When Mg2CdZn2O5 in I-4m2 is calculated with DFT-r2SCAN, the conventional cell volume (20 atoms) is 252.8 Å³ and the volume per atom is 12.64 Å³.

When Hg2PtPd3Te6 in C2/m is calculated with PW91, the unit cell volume (24 atoms) is 613.8 Å³.

We ran PBEsol+D3(BJ) on rock-salt CsCl in Fm-3m and found that its unit cell volume is 311.2 Å³, its number of atoms in the cell is 8 and its volume per atom is 38.89 Å³.

When HgCd6Te7 in R3m is calculated with DFT-r2SCAN, the volume of the unit cell (hexagonal axes) is 1486 Å³ and the number of formula units Z is 3.

We ran DFT-PBE on CaTlCl3 in Pm-3m and found that its volume of the conventional unit cell (Z = 1) is 157.1 Å³.

We ran DFT (LDA) on Co6BSiGe in P-6 and found that its cell volume is 88.31 Å³ and its number of atoms in the cell is 9.

We ran DFT-r2SCAN on CuLiNaAs in Ama2 and found that its unit-cell volume (Z = 4) is 297.9 Å³.

When BiNaRbKF6 in F-43m is calculated with TM, the unit cell volume (40 atoms) is 704.9 Å³.

When Ru2AlO6 in P42/mnm is calculated with DFT-r2SCAN, the unit cell volume is 179.5 Å³ and the number of formula units Z is 2.

When CoMo4P in I422 is calculated with DFT-HSE06, the cell volume (12 atoms) is 163.0 Å³.

We ran DFT (LDA) on MoZrTa2Si2 in Fmm2 and found that its cell volume is 378.2 Å³ and its number of formula units Z is 4.

We ran DFT-r2SCAN on Pt3MgSc2 in P4/mmm and found that its volume of the unit cell is 102.2 Å³ and its number of atoms in the cell is 6.